tetragonal Ge1 Sn4 (I4/m) | GGA-PBEsol | conventional cell volume 244.4 Å³ | number of formula units Z 2
NbMoO5Cl (Pm) | r²SCAN+rVV10 | conventional cell volume 124.8 Å³ | number of atoms in the cell 8
Cd4HgS2Te2Se (Cm) | GGA-PBEsol | conventional cell volume (20 atoms) 581.5 Å³
cubic perovskite PbZrO3 | GGA-PBE | conventional cell volume (5 atoms) 73.35 Å³
orthorhombic As1 Ga1 In1 N1 (Pmm2) | GGA-PBEsol | conventional cell volume (Z = 1) 74.41 Å³
Ge2Si5C (Pmm2) | LDA | conventional cell volume (8 atoms) 139.0 Å³
cubic Ag1 Cu2 Ni1 (F-43m) | revPBE | conventional cell volume (16 atoms) 216.8 Å³
cubic B1 La1 Pd3 (Pm-3m) | r²SCAN | conventional cell volume (Z = 1) 84.65 Å³ | volume per atom 16.93 Å³
C14H14ClNO5 (P21) | r²SCAN+rVV10 | conventional cell volume (Z = 2) 669.2 Å³
monoclinic Al3 As1 In1 P3 (Cm) | r²SCAN+D3(BJ)-ATM | conventional cell volume 353.3 Å³ | number of atoms in the cell 16
KAuSeS (Pmc21) | SevenNet-0 (machine-learned potential) | conventional cell volume (Z = 2) 219.8 Å³ | volume per atom 27.48 Å³
Sc5SbTe4 (R-3m) | r²SCAN+rVV10 | conventional cell volume (hexagonal axes) 759.3 Å³ | number of atoms in the cell 30 | volume per atom 25.31 Å³
CdZn4S2Te3 (R3m) | HSE | conventional cell volume (hexagonal axes) 792.5 Å³ | number of atoms in the cell 30
rhombohedral Al3 Co4 Si1 (R3) | PET-OMat-S (machine-learned potential) | conventional cell volume (hexagonal axes) 282.0 Å³ | number of formula units Z 3
B2 YIr (Pm-3m) | r²SCAN | conventional cell volume (Z = 1) 39.90 Å³
trigonal Cl1 Rh1 S1 (P-3m1) | r²SCAN+D4 | conventional cell volume 112.7 Å³ | number of formula units Z 2